Calculated properties

PET-OMat-S (machine-learned potential) run on Nb₂RuN (P6̄m2) finished: cell volume (Z = 1) = 55.23 Å³
PBEsol run on CsCl-type LuHg (Pm-3m) finished: volume of the unit cell = 46.39 Å³, number of atoms in the cell = 2